Crystal & Space group & Theory & Remark & Result \\
\hline
HgSbAsS$_{4}$ & P1, no. 1 & r2SCAN+rVV10 & - & cell volume V 171.0 Å³; number of formula units Z 1 \\
Al$_{3}$BP$_{3}$Sb & P3m1, no. 156 & TM & - & conventional cell volume (Z = 1) 157.9 Å³ \\
half-Heusler TaIrGe & - & r2SCAN+rVV10 & - & volume of the conventional unit cell (12 atoms) 212.6 Å³ \\
Ba$_{3}$HfSn$_{2}$O$_{9}$ & P-3m1, no. 164 & vdW-DF3-opt1 & - & unit-cell volume 213.9 Å³; number of atoms in the cell 15 \\
Na$_{4}$Ni$_{2}$AlGaF$_{14}$ & C2/m, no. 12 & PET-OMat-S+D3(BJ) (machine-learned potential) & not the ground state & unit cell volume 539.6 Å³; number of formula units Z 2; volume per atom 12.26 Å³ \\
Cs$_{2}$HgSn$_{3}$Se$_{8}$ & P2$_{1}$2$_{1}$2$_{1}$, no. 19 & GGA-PBEsol & - & unit cell volume 1840 Å³; number of formula units Z 4 \\
Ga5AlSb6 & Cm & revPBE & - & cell volume V 747.7 Å³; number of atoms in the cell 24 \\
FeAgGe$_{4}$ & I4/mcm, no. 140 & GGA-PBE & - & conventional cell volume (Z = 4) 403.2 Å³; volume per atom 16.80 Å³ \\
Be$_{2}$Cd$_{2}$ZnHgS$_{6}$ & Cm, no. 8 & GGA-PBEsol & - & unit cell volume 482.8 Å³; number of atoms in the cell 24 \\
ZnSO4·7H2O & P212121 & BLYP & - & unit cell volume (108 atoms) 1042 Å³ \\
SrLaInSn & F-43m & GGA-PBEsol & - & unit cell volume (Z = 4) 485.8 Å³ \\
CrB-type YSi & Cmcm & r2SCAN meta-GGA & - & unit-cell volume 173.8 Å³; number of formula units Z 4 \\